r2SCAN run on monoclinic DyWO4Cl [C2/m], at 300 K finished: median mean free path of heat-carrying phonons = 12 nm, median heat-carrier speed = 2.3 km s⁻¹, median lifetime of heat-carrying phonons = 4.8 ps
r²SCAN+U run on monoclinic Fe(PO4)F [C2/c], at 300 K finished: median mean free path of heat-carrying phonons = 13 nm, median heat-carrier speed = 3.0 km s⁻¹, median lifetime of heat-carrying phonons = 4.0 ps
r²SCAN+U run on orthorhombic MgMnO3 [Pnma], at 300 K finished: median mean free path of heat-carrying phonons = 33 nm, median heat-carrier speed = 4.6 km s⁻¹, median lifetime of heat-carrying phonons = 6.1 ps
r²SCAN+U run on orthorhombic MgZnV4O10 [Amm2], at 300 K finished: median mean free path of heat-carrying phonons = 21 nm, median heat-carrier speed = 3.2 km s⁻¹, median lifetime of heat-carrying phonons = 5.6 ps
r2SCAN run on monoclinic Li2PtO3 [C2/m], at 300 K finished: median mean free path of heat-carrying phonons = 20 nm, median heat-carrier speed = 2.9 km s⁻¹, median lifetime of heat-carrying phonons = 6.0 ps
r²SCAN+rVV10 run on AlIrBr6 [C2], at 600 K finished: median mean free path of heat-carrying phonons = 21 nm, median heat-carrier speed = 1.8 km s⁻¹, median lifetime of heat-carrying phonons = 10 ps
r2SCAN run on Ni [Fm-3m], at 600 K finished: median mean free path of heat-carrying phonons = 8.8 nm, median heat-carrier speed = 2.7 km s⁻¹, median lifetime of heat-carrying phonons = 2.6 ps
r2SCAN run on Ca5Al2P6 [Pbam], at 300 K finished: median mean free path of heat-carrying phonons = 30 nm, median heat-carrier speed = 3.8 km s⁻¹, median lifetime of heat-carrying phonons = 6.6 ps
r²SCAN+U run on NaVSi2O6 pyroxene, at 600 K finished: median mean free path of heat-carrying phonons = 13 nm, median heat-carrier speed = 4.0 km s⁻¹, median lifetime of heat-carrying phonons = 3.0 ps
r2SCAN run on Cu3Cr8SnS16 [R3m], at 600 K finished: median mean free path of heat-carrying phonons = 57 nm, median heat-carrier speed = 3.0 km s⁻¹, median lifetime of heat-carrying phonons = 16 ps
r²SCAN+rVV10 run on orthorhombic Ba2ScGaS5 [Cmc21], at 600 K finished: median mean free path of heat-carrying phonons = 14 nm, median heat-carrier speed = 2.2 km s⁻¹, median lifetime of heat-carrying phonons = 5.8 ps
r2SCAN run on MgP2O6 [C2/c], at 600 K finished: median mean free path of heat-carrying phonons = 2.9 nm, median heat-carrier speed = 2.7 km s⁻¹, median lifetime of heat-carrying phonons = 1.2 ps
r2SCAN run on monoclinic RuPS [P21/c], at 600 K finished: median mean free path of heat-carrying phonons = 46 nm, median heat-carrier speed = 4.2 km s⁻¹, median lifetime of heat-carrying phonons = 9.9 ps
r2SCAN run on orthorhombic CuAuIn2S4 [Fmm2], at 300 K finished: median mean free path of heat-carrying phonons = 35 nm, median heat-carrier speed = 1.7 km s⁻¹, median lifetime of heat-carrying phonons = 20 ps
r2SCAN run on tetragonal BiAlCrO6 [P42nm], at 600 K finished: median mean free path of heat-carrying phonons = 17 nm, median heat-carrier speed = 3.2 km s⁻¹, median lifetime of heat-carrying phonons = 4.7 ps
r2SCAN run on tetragonal CaHf(AsO4)2 [I-4m2], at 300 K finished: median mean free path of heat-carrying phonons = 36 nm, median heat-carrier speed = 3.3 km s⁻¹, median lifetime of heat-carrying phonons = 10 ps
r2SCAN run on orthorhombic IrGe [Pnma], at 300 K finished: median mean free path of heat-carrying phonons = 28 nm, median heat-carrier speed = 2.2 km s⁻¹, median lifetime of heat-carrying phonons = 11 ps
r2SCAN run on rhombohedral Cu2Cr3SnS8 [R-3m], at 600 K finished: median mean free path of heat-carrying phonons = 110 nm, median heat-carrier speed = 2.9 km s⁻¹, median lifetime of heat-carrying phonons = 31 ps
r²SCAN+rVV10 run on Y4TeSe5 [C2/m], at 600 K finished: median mean free path of heat-carrying phonons = 9.0 nm, median heat-carrier speed = 1.8 km s⁻¹, median lifetime of heat-carrying phonons = 5.3 ps
r2SCAN run on tetragonal MgZn2BeO4 [I-42m], at 600 K finished: median mean free path of heat-carrying phonons = 27 nm, median heat-carrier speed = 3.6 km s⁻¹, median lifetime of heat-carrying phonons = 7.1 ps
r2SCAN run on CaRu2O6 [Pnma], at 300 K finished: median mean free path of heat-carrying phonons = 33 nm, median heat-carrier speed = 3.4 km s⁻¹, median lifetime of heat-carrying phonons = 8.9 ps
r2SCAN run on matlockite-type SmOCl, at 600 K finished: median mean free path of heat-carrying phonons = 4.3 nm, median heat-carrier speed = 2.6 km s⁻¹, median lifetime of heat-carrying phonons = 2.0 ps
r2SCAN run on monoclinic KHoP4O12 [C2/c], at 600 K finished: median mean free path of heat-carrying phonons = 2.0 nm, median heat-carrier speed = 2.2 km s⁻¹, median lifetime of heat-carrying phonons = 0.87 ps
r²SCAN+rVV10 run on hexagonal WMo3Te2S6 [P-6m2], at 600 K finished: median mean free path of heat-carrying phonons = 81 nm, median heat-carrier speed = 2.9 km s⁻¹, median lifetime of heat-carrying phonons = 18 ps
r²SCAN+rVV10 run on trigonal W3MoSe2S6 [P3m1], at 600 K finished: median mean free path of heat-carrying phonons = 140 nm, median heat-carrier speed = 2.9 km s⁻¹, median lifetime of heat-carrying phonons = 29 ps
r²SCAN+U run on monoclinic Ni2Ge3O8 [C2/m], at 600 K finished: median mean free path of heat-carrying phonons = 41 nm, median heat-carrier speed = 3.9 km s⁻¹, median lifetime of heat-carrying phonons = 8.8 ps
r2SCAN run on monoclinic Cu2Al2SeS3 [C2], at 600 K finished: median mean free path of heat-carrying phonons = 83 nm, median heat-carrier speed = 2.9 km s⁻¹, median lifetime of heat-carrying phonons = 27 ps
r²SCAN+U run on monoclinic Mg2Ta2VO8 [C2/c], at 300 K finished: median mean free path of heat-carrying phonons = 50 nm, median heat-carrier speed = 2.8 km s⁻¹, median lifetime of heat-carrying phonons = 17 ps
r2SCAN run on orthorhombic Ca3AsN [Pnma], at 300 K finished: median mean free path of heat-carrying phonons = 2.7 nm, median heat-carrier speed = 2.4 km s⁻¹, median lifetime of heat-carrying phonons = 1.5 ps
r2SCAN run on cubic ZrAuIn [F-43m], at 600 K finished: median mean free path of heat-carrying phonons = 37 nm, median heat-carrier speed = 2.2 km s⁻¹, median lifetime of heat-carrying phonons = 14 ps
r2SCAN run on monoclinic TmCuW2O8 [P2/c], at 300 K finished: median mean free path of heat-carrying phonons = 4.6 nm, median heat-carrier speed = 1.9 km s⁻¹, median lifetime of heat-carrying phonons = 2.9 ps
r²SCAN+rVV10 run on triclinic InPSe3S [P1], at 600 K finished: median mean free path of heat-carrying phonons = 20 nm, median heat-carrier speed = 1.8 km s⁻¹, median lifetime of heat-carrying phonons = 10 ps